Computed values

PBEsol predicts that BaAlSb2O8 (space group P-3m1, trigonal) has a conventional cell volume of 197.3 Å³ and a number of atoms in the cell of 12.